Crystal & Symmetry & System & Theory & Remark & Result & measured \\
\hline
CuMnTe$_4$ & P2/m & (100)-oriented surface, terminated by Te over Te and CuMn & r²SCAN+rVV10 & - & direction-averaged surface stress (tensile positive) 0.7 N/m & - \\
rhombohedral perovskite KNbO$_3$ & - & - & HSE06+BSE & - & exciton binding energy (lowest direct state) 0.554 eV; index of refraction at 589 nm (excitons included) 2.332 & KNbO3 (Amm2): refractive index 2.2 (single crystal, at 633 nm) \\
NaFe$_4$As$_{12}$ & Im$\bar{3}$ & - & DFT-r2SCAN & - & maximum local magnetic moment 1.16 Bohr magnetons; volume magnetization μ$_{0M}$ 0.00 T; absolute spin polarisation at the Fermi level 0.00 %; energetic preference for ferromagnetism over the lowest-lying alternative ordering -6 meV per magnetic atom & - \\
LaNiB4 & I4/mmm & - & DFT-r2SCAN & - & real dielectric function ε$_1$(633 nm) 1.3; Im(ε) at 633 nm 14 & - \\
Na$_3$CrMo$_2$O$_6$ & C2/m & - & r²SCAN+SOC & not the ground state & calculated bandgap 0.47 eV & - \\
Sc$_4$CoNi & C2/c & - & DFT-r2SCAN & elastically unstable & C$_{44}$ 12.0 GPa; C$_{55}$ 27.7 GPa; C$_{66}$ -2.8 GPa; C$_{15}$ 7.1 GPa; C$_{25}$ 7.3 GPa; C$_{35}$ -6.0 GPa & - \\
PtSe$_2$Br$_6$ & P$\bar{1}$ & - & r²SCAN+rVV10 & - & effective mass of electrons 0.53 m_0 & - \\
Ca$_2$Al$_3$Ge & R$\bar{3}$m & - & DFT-r2SCAN & - & partial DOS of Ca 3d states at E$_F$ per eV and Ca atom 0.35; partial DOS of Al 3p states at E$_F$ per eV and Al atom 0.30; partial DOS of Ge 4s states at E$_F$ per eV and Ge atom 0.024; partial DOS of Ge 4p states at E$_F$ per eV and Ge atom 0.30 & - \\